Calculated properties

r2SCAN gives Co2Ir in Immm an average Bader volume of Co of 10.2 Å³ and an average Bader volume of Ir of 16.7 Å³. r2SCAN gives monoclinic Rh<sub>2</sub>Ni<sub>2</sub>TiHf<sub>2</sub>As<sub>4</sub> in No. 6 a ΔH<sub>f</sub> of -0.83 eV per atom. r2SCAN predicts that the (110) tetragonal CaSr<sub>2</sub>BN<sub>3</sub> surface in No. 123 (top layer CaSr2BN3, then CaSr2BN3) has a surface energy σ of 0.55 J/m^2. r2SCAN with HSE06 band edges gives a nickel-for-cadmium substitution (Ni<sub>Cd</sub>) in rhombohedral CdHgO<sub>2</sub> in No. 166 a transition level ε(+2/+1) measured from the VBM of 0.41 eV, a transition level ε(+2/+1) measured down from the CBM of 1.50 eV, a transition level ε(+1/0) measured from the VBM of 0.93 eV and a transition level ε(+1/0) measured down from the CBM of 0.98 eV. r2SCAN gives YBiCu2O2S2 in P4mm (remark: signs depend on the cell's orientation) a second-order nonlinear coefficient d<sub>31</sub> of 45.4 pm/V and a second-order nonlinear coefficient d<sub>33</sub> of -41.6 pm/V. r2SCAN gives orthorhombic Mo<sub>2</sub>V<sub>3</sub>B<sub>6</sub> in No. 65 a V<sub>zz</sub>(Mo) of 2.55 ×10²¹ V/m², an EFG asymmetry parameter η at the Mo site of 0.12, a magnitude of e²qQ/h at the Mo site of 1.36 MHz and a highest Mo NQR frequency of 0.406 MHz. r2SCAN predicts that tetragonal Ir<sub>9</sub>TiZr<sub>2</sub> in No. 123 has a V<sub>zz</sub>(Zr) of 0.06 ×10²¹ V/m², an EFG asymmetry parameter η at the Zr site of 0.00, a magnitude of e²qQ/h at the Zr site of 0.251 MHz, a highest Zr NQR frequency of 0.075 MHz, a V<sub>zz</sub>(Ti) of -0.29 ×10²¹ V/m² and an EFG asymmetry parameter η at the Ti site of 0.00. HSE06 predicts that clinopyroxene CrNaGe<sub>2</sub>O<sub>6</sub> has a magnitude of the largest Cr magnetic moment within atomic spheres of 2.45 μ_B. SevenNet-l3i5 (machine-learned potential) gives AgZnSO4F in C2/c a ΔH<sub>f</sub> of -1.32 eV per atom. r2SCAN predicts that the (111) cubic FeMn<sub>2</sub>Ge surface in No. 216 (top layer Mn, then Fe) has an E<sub>vac</sub> − E<sub>F</sub> of 3.50 eV. r2SCAN predicts that monoclinic Rh<sub>3</sub>CoMg<sub>2</sub>Ca<sub>4</sub> in No. 5 has a ΔH<sub>f</sub> of -0.27 eV per atom. r2SCAN predicts that tetragonal Cu<sub>3</sub>NiZr<sub>2</sub>Si<sub>4</sub> in No. 115 has a (ρλ)_max (worst transport axis) of 17.7 ×10⁻¹⁶ Ω m².